Computed values

* MnCoZn (space group P3m1, trigonal): r²SCAN mean Bader charge (Mn) 0.37 e, mean Bader charge (Co) -0.30 e, mean Bader charge (Zn) -0.07 e
* Sr₂InGe (space group Amm2, orthorhombic): r²SCAN field gradient Vzz (In) -5.26 ×10²¹ V/m², field gradient's asymmetry (In) 0.21, quadrupole coupling size (In) 98.3 MHz, highest NQR line (In) 16.3 MHz, field gradient Vzz (Ge) -4.78 ×10²¹ V/m², field gradient's asymmetry (Ge) 0.75
* kesterite Cu₂ZnGeTe₄: HSE06 + spin-orbit coupling undoped conductivity over relaxation time (300 K) 0.0010 ×10¹⁸ per Ω m s, undoped conductivity over relaxation time (600 K) 0.11 ×10¹⁸ per Ω m s, undoped conductivity over relaxation time (900 K) 0.66 ×10¹⁸ per Ω m s
* SrCaCu (space group Cmcm): r²SCAN permittivity at 633 nm (ε1) -8.9, permittivity at 633 nm (ε2) 7.1
* SrMn₂S₄ (space group Fdd2, orthorhombic): r²SCAN quadrupole coupling size (Mn) 15.1 MHz, highest NQR line (Mn) 4.06 MHz
* Pd2CrSe6 (space group C2/m): r²SCAN+rVV10 magnetisation 0.17 T, spin polarisation at Fermi level 29 %
* RbTlMgF₆ (space group Imma, orthorhombic): HSE06 calculated band gap 5.03 eV
* MgHfCu2 (space group P4/mmm): r²SCAN mean interband ε2 from 800 to 2500 nm 25
* La₂Pd₃Al₄Sn (space group P-4m2, tetragonal): r²SCAN mean Bader basin volume (La) 22.6 Å³, mean Bader basin volume (Pd) 29.3 Å³, mean Bader basin volume (Al) 11.1 Å³, mean Bader basin volume (Sn) 28.9 Å³
* Mg₃Ir (space group P6₃/mmc, hexagonal): r²SCAN mean Bader charge (Mg) 1.49 e, mean Bader charge (Ir) -4.46 e
* Ac₂HfN₂Te₂ (space group I4/mmm, tetragonal): mBEEF energy of formation -1.69 eV/atom
* BaGaSnH (space group P3m1), Cr on Ga's site: r²SCAN with HSE06 band edges unpaired electrons (charge 0) 3, unpaired electrons (charge -1) 4, unpaired electrons (charge -2) 5